| compound | symmetry | system | theory | remark | result |
|---|---|---|---|---|---|
| A-type praseodymium(III) oxide | P-3m1, no. 164 | temp. 600 K | r²SCAN | - | lattice thermal conductivity (a) 2.6 W/(m K); lattice thermal conductivity (b) 2.6 W/(m K); lattice thermal conductivity (c) 2.5 W/(m K) |
| Cu1 Fe1 O7 V2 | C2, no. 5 | - | r²SCAN with spin–orbit coupling | - | orbital moments (spins along b, Cu) 0.013 μB |
| Al1 C1 Dy3 | Pm-3m, no. 221 | - | r²SCAN with spin–orbit coupling | The undoped crystal's own electrons and holes change the coefficient by 10 μV/K or more up to 10²⁰ per cm³ at 300 K, up to 10²¹ at 600 K and up to 10²¹ at 900 K, and the second set's often at heavier doping and lower temperature too. Those values, of which some even have their sign reversed, hang on the overlap, and on giving electrons and holes the same relaxation time. r2SCAN can close a real gap. In the DFT code and without spin-orbit coupling, HSE06 gives these bands no gap | undoped conductivity over relaxation time (300 K) 10 ×10¹⁸ per Ω m s; undoped conductivity over relaxation time (600 K) 16 ×10¹⁸ per Ω m s; undoped conductivity over relaxation time (900 K) 24 ×10¹⁸ per Ω m s |
| P63/mmc Ti2AlN(0001) on C2/m MgV2O6(10-1) | - | - | r²SCAN+rVV10 | this method failed a lab check: work of separation | work of separation 4.29 J/m² |